Simulation summary

| compound | symmetry | method | result |
|---|---|---|---|
| BaGa2Te2S2 | Cccm | r2SCAN+rVV10 | me*[001] 0.25 m_e; electron m* (∥ a) 0.51 m_e; conduction-band effective mass along b 0.75 m_e |
| KVCl3 | P63/mmc | r2SCAN+U+rVV10 | electron mass m* in the basal (ab) plane 4.3 m_e; me*[001] 14 m_e |